DFT results

Calculations on Ba4Sr4Cu7CoO24 (space group Cm) with r2SCAN yield an E_hull of 162 meV per atom, a cohesion energy of 4.43 eV per atom, a DOS at the Fermi level of 0.52 per eV per atom, a bare Sommerfeld coefficient of 48.8 mJ/(mol K²) and a crystallographic density Dx of 6.29 g/cm^3.
With r2SCAN, we obtain for Ca2CrPt7P3 (space group I-4m2) an E_hull of 0.0 meV per atom, a cohesion energy of 5.33 eV per atom, a DOS at the Fermi level of 0.37 per eV per atom, a bare Sommerfeld coefficient of 11.3 mJ/(mol K²), a crystallographic density Dx of 12.15 g/cm^3 and a ΔEf with SOC of -0.874 eV per atom.
With r2SCAN, we obtain for Mg2Rh2Al (space group P4/mbm) an E_hull of 94 meV per atom, a cohesion energy of 4.23 eV per atom, a DOS at the Fermi level of 0.23 per eV per atom, a bare Sommerfeld coefficient of 2.75 mJ/(mol K²) and a crystallographic density Dx of 5.71 g/cm^3.
Calculations on Si–Te–O glass (3.3 at.% Si, 30 at.% Te and 66.7 at.% O) with r2SCAN+rVV10 (remark: a learned potential made the glass) yield a lattice vibrational entropy at 300 K of 2.80 k_B per atom and a zero-point energy (ZPE) of 65.0 meV per atom.
Calculations on NbMnRuGa (space group F-43m) (-3% biaxial strain parallel to (001)) with PBEsol+DMFT yield a γ of 23.048 mJ/(mol K²).
With r2SCAN, we obtain for Ba2PdPt3Ga4 (space group P-4m2) an E_hull of 26 meV per atom, a cohesion energy of 4.51 eV per atom, a DOS at the Fermi level of 0.52 per eV per atom, a bare Sommerfeld coefficient of 12.2 mJ/(mol K²), a crystallographic density Dx of 9.83 g/cm^3 and a ΔEf with SOC of -0.829 eV per atom.
Calculations on Ti3Co3NiPtAl2 (space group Cm) (-2.4% [010] uniaxial strain) with PBEsol+DMFT yield a γ of 38.49 mJ/(mol K²).
With PBEsol, we obtain for MgCuSi (space group P4/nmm) a frequency of the lowest Γ-point optical mode (negative values denote imaginary frequencies) of 132.2 cm⁻¹, an orientation-averaged linear thermal expansion coefficient αL(300 K) of 14.78 10⁻⁶/K, a heat-capacity-weighted average of the mode Grüneisen parameters at 300 K of 1.609, a Cp at 300 K of 70.23 J/(mol K) and an entropy at 298.15 K of 84.27 J/(mol K).
With r2SCAN+rVV10, we obtain for Pb–O–Bi–Si glass (9.8 at.% Pb, 62.9 at.% O, 2.8 at.% Bi and 24.5 at.% Si) (remark: a learned potential made the glass) a lattice vibrational entropy at 300 K of 2.37 k_B per atom and a zero-point energy (ZPE) of 87.4 meV per atom.
Calculations on ZrFeSi (space group Pnma) with r2SCAN yield an E_hull of 0.0 meV per atom, a cohesion energy of 5.71 eV per atom, a DOS at the Fermi level of 0.25 per eV per atom, a bare Sommerfeld coefficient of 1.77 mJ/(mol K²) and a crystallographic density Dx of 6.29 g/cm^3.
Calculations on Ga2SeS (space group P-3m1) with r2SCAN+rVV10 yield a S_vib at 50 K of 16.0 J/(mol K), a S_vib at 100 K of 44.4 J/(mol K), a S_vib at 200 K of 93.6 J/(mol K), a S_vib at 298 K of 128.8 J/(mol K), a S_vib at 600 K of 195.2 J/(mol K) and a S_vib at 1000 K of 245.6 J/(mol K).
With r2SCAN, we obtain for glassy ZrCu (remark: a learned potential made the glass) a DOS at the Fermi level of 0.81 per eV per atom and a bare Sommerfeld coefficient of 2.3 ×10⁻⁴ k_B/K per atom.
With PET-OMat, harmonic, on a structure that the potential relaxed and DFT didn't, we obtain for La2V5Sb3 (space group Amm2) an ω_upper/ω_lower of the lowest phonon gap (MLIP, 1 if none) of 1, a zero-point vibrational energy (ZPVE) from a machine-learning interatomic potential of 28.9 meV per atom and a vibrational entropy at 298 K from a machine-learning potential of 363 J/(mol K).
Calculations on SrCu4Sb2 (space group P42/mnm) with r2SCAN yield an E_hull of 116 meV per atom, a cohesion energy of 3.45 eV per atom, a DOS at the Fermi level of 0.27 per eV per atom, a bare Sommerfeld coefficient of 4.41 mJ/(mol K²), a crystallographic density Dx of 7.27 g/cm^3 and a ΔEf with SOC of -0.243 eV per atom.
Calculations on BaMo2H8 (space group Cm) with r2SCAN yield an E_hull of 21 meV per atom, a cohesion energy of 3.06 eV per atom, a DOS at the Fermi level of 0.019 per eV per atom, a bare Sommerfeld coefficient of 0.6 mJ/(mol K²) and a crystallographic density Dx of 5.03 g/cm^3.
Experiment gives TiO (B1, Fm-3m) a density of 4.98 g/cm³ (298 K). Experiment gives TiO (cubic, Fm-3m) a cohesive energy of 6.4335 eV per atom (0 K). Calculations on TiO (space group P-62m) with r2SCAN yield an E_hull of 0.0 meV per atom, a cohesion energy of 6.57 eV per atom, a DOS at the Fermi level of 0.09 per eV per atom, a bare Sommerfeld coefficient of 0.44 mJ/(mol K²) and a crystallographic density Dx of 5.17 g/cm^3.
With r2SCAN, we obtain for Pd3PtBi2 (space group Immm) an E_hull of 62 meV per atom, a cohesion energy of 3.95 eV per atom, a DOS at the Fermi level of 0.59 per eV per atom, a bare Sommerfeld coefficient of 8.28 mJ/(mol K²), a crystallographic density Dx of 13.42 g/cm^3 and a ΔEf with SOC of -0.126 eV per atom.
Calculations on Ba2Cu3O5 (space group Immm) with r2SCAN yield a CV at 50 K of 50 J/(mol K), a CV at 100 K of 117 J/(mol K), a CV at 200 K of 190 J/(mol K), a CV at 298 K of 218 J/(mol K), a CV at 600 K of 241 J/(mol K) and a CV at 1000 K of 246 J/(mol K).
Calculations on LiSrN (space group P42/mmc) with r2SCAN yield a S_vib at 50 K of 5.4 J/(mol K), a S_vib at 100 K of 18.9 J/(mol K), a S_vib at 200 K of 47.1 J/(mol K), a S_vib at 298 K of 69.9 J/(mol K), a S_vib at 600 K of 117.0 J/(mol K) and a S_vib at 1000 K of 154.2 J/(mol K).
Calculations on TlCu(SO4)(OH) (space group P21/m) with r2SCAN+rVV10 yield a CV at 50 K of 48.6 J/(mol K), a CV at 100 K of 80.1 J/(mol K), a CV at 200 K of 120.6 J/(mol K), a CV at 298 K of 148.5 J/(mol K), a CV at 600 K of 189.9 J/(mol K) and a CV at 1000 K of 207.0 J/(mol K).
Calculations on Ca2ZnSe3 (space group Cc) with r2SCAN+rVV10, harmonic yield an ω_upper/ω_lower of the lowest phonon gap (r2SCAN, 1 if none) of 1, a zero-point energy EZP from r2SCAN phonons of 27.4 meV per atom and a r2SCAN vibrational entropy at 298 K of 222.6 J/(mol K).
With PBEsol+DMFT, we obtain for Fe2PtB2 (space group P4/mbm) a γ of 43.890 mJ/(mol K²).
With PBEsol+DMFT, we obtain for ScHf3Ti2 (space group P-62m) a γ of 12.936 mJ/(mol K²).
With r2SCAN, we obtain for LaCu2InSi (space group P4/nmm) an E_hull of 0.0 meV per atom, a cohesion energy of 4.29 eV per atom, a DOS at the Fermi level of 0.38 per eV per atom, a bare Sommerfeld coefficient of 4.45 mJ/(mol K²) and a crystallographic density Dx of 7.12 g/cm^3.
With r2SCAN+rVV10, we obtain for amorphous Al41B37Mg22 oxide (remark: a learned potential made the glass) a lattice vibrational entropy at 300 K of 1.60 k_B per atom and a zero-point energy (ZPE) of 103 meV per atom.
Calculations on Ni3PtGe4 (space group Pm) with r2SCAN yield an E_hull of 7 meV per atom, a cohesion energy of 4.71 eV per atom, a DOS at the Fermi level of 0.32 per eV per atom, a bare Sommerfeld coefficient of 6.00 mJ/(mol K²), a crystallographic density Dx of 9.73 g/cm^3 and a ΔEf with SOC of -0.307 eV per atom.
Calculations on SnSi9 (space group I-4) with PET-OMAD-S (machine-learned potential) yield a frequency of the lowest Γ-point optical mode (negative values denote imaginary frequencies) of 111.7 cm⁻¹, an orientation-averaged linear thermal expansion coefficient αL(300 K) of 2.347 10⁻⁶/K, a heat-capacity-weighted average of the mode Grüneisen parameters at 300 K of 0.353, a Cp at 300 K of 206.3 J/(mol K) and an entropy at 298.15 K of 226.3 J/(mol K).
With r2SCAN, we obtain for PbTeF6 (space group P21/c) a S_vib at 50 K of 39.2 J/(mol K), a S_vib at 100 K of 94.4 J/(mol K), a S_vib at 200 K of 184.8 J/(mol K), a S_vib at 298 K of 250.4 J/(mol K), a S_vib at 600 K of 380.0 J/(mol K) and a S_vib at 1000 K of 480.0 J/(mol K).
Calculations on MnPt5 (space group C2/m) with r2SCAN yield an E_hull of 42 meV per atom, a cohesion energy of 5.59 eV per atom, a DOS at the Fermi level of 1.05 per eV per atom, a bare Sommerfeld coefficient of 14.88 mJ/(mol K²), a crystallographic density Dx of 18.84 g/cm^3 and a ΔEf with SOC of -0.300 eV per atom.
With r2SCAN, we obtain for Sr2AlRuO6 (space group Fm-3m) a S_vib at 50 K of 10 J/(mol K), a S_vib at 100 K of 46 J/(mol K), a S_vib at 200 K of 127 J/(mol K), a S_vib at 298 K of 198 J/(mol K), a S_vib at 600 K of 349 J/(mol K) and a S_vib at 1000 K of 471 J/(mol K).
Calculations on La2AgAl4Si3 (space group P-4m2) with r2SCAN yield an E_hull of 113 meV per atom, a cohesion energy of 4.27 eV per atom, a DOS at the Fermi level of 0.37 per eV per atom, a bare Sommerfeld coefficient of 8.8 mJ/(mol K²) and a crystallographic density Dx of 4.83 g/cm^3.
Calculations on Ca2Pd4SnSb3 (space group P-4m2) with r2SCAN yield an E_hull of 44 meV per atom, a cohesion energy of 3.90 eV per atom, a DOS at the Fermi level of 0.50 per eV per atom, a bare Sommerfeld coefficient of 11.7 mJ/(mol K²), a crystallographic density Dx of 7.34 g/cm^3 and a ΔEf with SOC of -0.747 eV per atom.